First-principles data

When the Zr-Ni compound Zr3Ni [#63] is calculated with r²SCAN, the elastic stiffness C44 is 37.9 GPa, the elastic stiffness C55 is 39.5 GPa and the elastic stiffness C66 is 30.2 GPa.